Simulation summary

Crystal  Space group  Functional  Volume of the unit cell [Å³]  Number of atoms in the cell
ordered AgGaTe0.25S0.25Se1.5  P1, #1  r2SCAN  409.9  16